Computed values

Calculations on Ru(0001) on TiO2(101) (rutile structure) with r2SCAN+rVV10 (remark: this method failed a lab check: a work of adhesion's change between two substrates) yield a work of separation of 1.74 J/m2, a work of adhesion W<sub>ad</sub> (at most 2γ_metal) of 1.74 J/m2 and a contact angle (CA) of 118 °.

Calculations on the (100) surface of Os<sub>4</sub>ZrHf<sub>5</sub> [P4/mmm] with the study of adsorption in HSE06+D4 (starting from r2SCAN's structures) (remark: on one of two sides that nearly tie) yield a H* adsorption energy ΔE<sub>ads</sub> (hybrid DFT, HSE06+D4) of -1.175 eV.

Calculations on the (0001) surface of Sc9Mg3O2 [P-3m1] (ending in Sc3Mg over O) with r2SCAN meta-GGA yield an E<sub>vac</sub> − E<sub>F</sub> of 3.92 eV.

With r2SCAN meta-GGA, we obtain for BaMg2Ag2Ga2 [R-3m] a bulk modulus of 49 GPa.